Computed values

r2SCAN+rVV10 run on ordered Mg0.5Hg0.5Se (P3m1) finished: average Mg vibrational frequency ω_av = 243 cm⁻¹, average Hg vibrational frequency ω_av = 59 cm⁻¹, average Se vibrational frequency ω_av = 139 cm⁻¹
r2SCAN run on Pd3PtAl4 (R3) finished: elastic modulus c11 = 275 GPa, elastic modulus c12 = 121 GPa, elastic modulus c13 = 126 GPa, elastic modulus c33 = 284 GPa, elastic modulus c44 = 80.9 GPa, elastic modulus c14 = 4.6 GPa
r2SCAN+D3(BJ) run on InSe (indium monoselenide) (C2/m), biaxially strained by +1.5% in the (100) plane (remark: doubtful: it relaxed to a cell whose proportions differ from the given one's by over 8%) finished: E(ε) − E(0) = 2.006 meV/atom, half-trace of the in-plane stress tensor (compression negative) = 0.775 GPa
r2SCAN run on LiVTe2 (C2/m), (101) facet finished: workfunction = 4.5 eV
r2SCAN+rVV10 run on TeSeF (P-1), evaluated at temperature T = 300 K finished: frequency below which phonons contribute 50% of κ_L in 100 nm grains = 58 cm⁻¹, frequency below which phonons contribute 90% of κ_L in 100 nm grains = 147 cm⁻¹
r2SCAN run on CaZn (Cmcm) finished: electric field gradient V_zz at Ca = 0.57 ×10²¹ V/m², Ca quadrupolar asymmetry parameter η_Q = 0.76, magnitude of e²qQ/h at the Ca site = 0.559 MHz, highest NQR transition frequency for Ca = 0.112 MHz, electric field gradient V_zz at Zn = 3.85 ×10²¹ V/m², Zn quadrupolar asymmetry parameter η_Q = 0.72
HSE06 run on Mg0.233Zn0.767SiAs2 (I-42d), random alloy finished: theoretical band gap with SOC = 1.74 eV, theoretical E_g bowing factor = -0.07 eV
r2SCAN run on Sr3ZnTcO6 (R-3c) finished: volume = 14 A^3/atom
HSE06+BSE run on ordered Ge0.5Si0.5O2 (I-4), lattice parameters set to SnSiO4 values finished: lowest direct exciton binding energy = 1.660 eV, excitation energy of the lowest-lying bright excitonic state = 5.358 eV, n(589 nm) with excitonic effects = 1.533
r2SCAN run on Mg5MnRh6 (Cmmm) finished: occupation n_3d per Mn atom = 5.5, centroid of the occupied Mn 3d PDOS (E_F = 0) = -2.72 eV, occupation n_4d per Rh atom = 8.8, centroid of the occupied Rh 4d PDOS (E_F = 0) = -1.94 eV
HSE06 run on BaNi2AsP (I4mm) finished: theoretical E_g = 0.0 eV
r2SCAN+rVV10 run on KLiTeI6 (P312) finished: energy above the ground-state hull = 55 meV/atom, cohesive energy of the solid = 2.25 eV atom⁻¹, ρ_calc = 4.20 g/cc, spin-orbit-corrected formation energy per atom = -0.713 eV atom⁻¹